- CsDyZnTe$_{3}$ in No. 63: r2SCAN+rVV10 quadrupole coupling size (Zn) 7.94 MHz, highest NQR line (Zn) 2.26 MHz
- Ba$_{2}$Cu$_{2}$PaSe$_{5}$ in No. 12: r2SCAN+rVV10 quadrupole coupling size (Cu) 9.03 MHz, highest NQR line (Cu) 4.58 MHz
- CaMg4Ge3 in P4/mmm: r2SCAN quadrupole coupling size (Mg) 0.526 MHz, highest NQR line (Mg) 0.142 MHz
- Bi$_{2}$ZnCoO$_{6}$ in No. 146: r2SCAN+U quadrupole coupling size (Co) 12.8 MHz, highest NQR line (Co) 2.73 MHz
- NaBaIrF$_{6}$ in No. 149: r2SCAN quadrupole coupling size (Ba) 40.7 MHz, highest NQR line (Ba) 20.4 MHz, field gradient Vzz (F) 14.3 ×10²¹ V/m², field gradient's asymmetry (F) 0.09
- C$_{14}$H$_{18}$Br$_{2}$I$_{2}$N$_{2}$ in No. 2: r2SCAN+rVV10 quadrupole coupling size (Br) 358 MHz, highest NQR line (Br) 179 MHz
- Zr2VGe2 in P4/mbm: r2SCAN quadrupole coupling size (V) 0.714 MHz, highest NQR line (V) 0.142 MHz, field gradient Vzz (Ge) 7.91 ×10²¹ V/m², field gradient's asymmetry (Ge) 0.33, quadrupole coupling size (Ge) 37.5 MHz, highest NQR line (Ge) 6.20 MHz
- Cs$_{2}$CaYbAs$_{2}$ in No. 115: r2SCAN+rVV10 quadrupole coupling size (Ca) 2.36 MHz, highest NQR line (Ca) 0.506 MHz, field gradient Vzz (As) 2.89 ×10²¹ V/m², field gradient's asymmetry (As) 0.08, quadrupole coupling size (As) 21.8 MHz, highest NQR line (As) 10.9 MHz
- Ti$_{3}$TaMn$_{2}$ in No. 123: r2SCAN quadrupole coupling size (Mn) 11.0 MHz, highest NQR line (Mn) 3.30 MHz
- CsLiCeO$_{3}$ in No. 63: r2SCAN quadrupole coupling size (Li) 0.139 MHz, highest NQR line (Li) 0.076 MHz, field gradient Vzz (Ce) 25.0 ×10²¹ V/m², field gradient's asymmetry (Ce) 0.64
- ZnScInF6 in P312: r2SCAN quadrupole coupling size (Sc) 6.57 MHz, highest NQR line (Sc) 1.41 MHz, field gradient Vzz (In) -1.68 ×10²¹ V/m², field gradient's asymmetry (In) 0.00, quadrupole coupling size (In) 31.3 MHz, highest NQR line (In) 5.22 MHz
- K7CaLu2B15O30 in R32: r2SCAN quadrupole coupling size (Lu) 615 MHz, highest NQR line (Lu) 132 MHz